According to DFT-r2SCAN, tetragonal Fe3Al4 [I4/mmm, No. 139] has a magnetisation of 0.55 T and a spin polarisation at Fermi level of 14 %.